DFT results

Compound; Symmetry; Method; Volume-normalised absorption cross-section of a small spherical particle in water over 400–700 nm [μm²/μm³]; Volume-normalised absorption cross-section of a small spherical particle in water over 700–1350 nm [μm²/μm³]
Y₆IrCu₅; Cmmm, #65; r²SCAN; 26; 8.0
TiW₅; Cmmm, #65; r²SCAN; 11; 4.0
Y₆C₃TeS₂; C2/m, #12; r²SCAN; 12; 3.8
La₂Cu₆P₃; P-62m, #189; r²SCAN; 14; 7.7
Ti3IrO; Cmcm; r²SCAN; 13; 4.4
TiNi₄Ga; C2/m, #12; r²SCAN; 11; 5.2
Ti6Sn2Si; P-62m; r²SCAN; 15; 4.7
NbNiRhCu; I-4m2; r²SCAN; 9.2; 3.3
Zr4AlSi; P4/mcc; r²SCAN; 17; 5.7
Y₄Ni₃Bi₈; P-4m2, #115; r2SCAN+rVV10; 19; 5.7
HoNi₂B₂C; I4/mmm, #139; r²SCAN; 17; 6.8
BaPd₂Bi₂; P4/nmm, #129; r2SCAN+rVV10; 25; 7.3
BaNi₅P₃; Cmcm, #63; r²SCAN; 23; 5.9
Sc₄CuZn; P4/mmm, #123; r²SCAN; 23; 7.3
ScNiPtZn; I-4m2, #119; r²SCAN; 17; 4.5
TiTa4W; C2/m; r²SCAN; 16; 4.6